Calculations on BaSr₂MgSi₂O₈ (P-3m1, no. 164) with r²SCAN yield a shear modulus of 70.0 GPa, an elastic modulus of 173 GPa, a Poisson ratio of 0.24, a density ρ of 4.71 g/cm³, a K of 110 GPa and a universal anisotropy index (5G_V/G_R + K_V/K_R − 6) of 0.21. Calculations on LiDyW2O8 (P2/c) with r²SCAN yield an E_f of -2.76 eV per atom. With r2SCAN+rVV10, we obtain for La₄PSe₃ (Cmmm, no. 65) a ρλ along the worst axis of 23.0 ×10⁻¹⁶ Ω m². With r2SCAN+rVV10, we obtain for In₄Sn₃Bi₂ (C2/m, no. 12) an electronic density of states N(E_F) with SO coupling of 0.47 per eV per atom. With r2SCAN + SOC, we obtain for holes in Cs2HgSe2 (Pbam) a S (300 K, doping 1e+18 cm⁻³) of 673 μV/K, a S (300 K, doping 1e+19 cm⁻³) of 475 μV/K, a S (300 K, doping 1e+20 cm⁻³) of 280 μV/K and a S (300 K, doping 1e+21 cm⁻³) of 108 μV/K. With r²SCAN, we obtain for cadmium oxide (P6₃/mmc, no. 194) an elastic constant C11 of 145 GPa, an elastic constant C12 of 122 GPa, an elastic constant C13 of 91.1 GPa, an elastic constant C33 of 183 GPa and an elastic constant C44 of 39.8 GPa. With r2SCAN with HSE06 band edges, we obtain for interstitial H in Y(CN2)F (P21/m) (in the growth that favours it most) an E_form at the VBM (q = +1) of -0.54 eV, an E_form at the VBM (q = 0) of 2.63 eV and an E_form at the VBM (q = -1) of 4.95 eV. Calculations on AgMg₂InSe₄ (Cm, no. 8) with r2SCAN+rVV10 yield a ∂E_g/∂p of 50.3 meV/GPa, a calculated volumetric deformation potential of the energy gap of -2.36 eV, a calculated derivative of the smallest direct gap with respect to ln V of -2.37 eV and a K of 46.9 GPa.